Simulation summary

r2SCAN meta-GGA predicts that Ba3Ir4Ge4 (I-43m) has a magnetic moment per atom of 0.00 μ_B/atom.
r2SCAN meta-GGA gives tetragonal Ge₃OsTh (No. 107) a magnetic moment per atom of 0.00 μ_B/atom.
r2SCAN+rVV10 gives monoclinic In₂STe₂ (No. 9) a magnetic moment per atom of 0.00 μ_B/atom.
r2SCAN meta-GGA gives Ba3SnN (P4/mmm) a magnetic moment per atom of 0.16 μ_B/atom.
r2SCAN+U+rVV10 gives trigonal Cl₆Cs₂CuV (No. 164) (remark: the magnetic order is undecided) a magnetic moment per atom of 0.20 μ_B/atom.
r2SCAN+U+rVV10 predicts that monoclinic Cl₈SnV (No. 10) has a magnetic moment per atom of 0.00 μ_B/atom.
r2SCAN meta-GGA predicts that tetragonal H₂RhSc (No. 123) has a magnetic moment per atom of 0.00 μ_B/atom.
AM05 predicts that cubic LuNiSb (No. 216) (fixed TiNiSb cell) has a magnetic moment per atom of 0.00 μ_B/atom.
r2SCAN meta-GGA gives tetragonal CCr₂N₃Ti₂ (No. 123) a magnetic moment per atom of 0.01 μ_B/atom.
r2SCAN+rVV10 predicts that Na4HgAs2 (I212121) has a magnetic moment per atom of 0.00 μ_B/atom.
DFT (PBEsol) gives MnCrP8 (C2) a magnetic moment per atom of 0.13 μ_B/atom.
r2SCAN meta-GGA predicts that perovskite GaLuO₃ has a magnetic moment per atom of 0.00 μ_B/atom.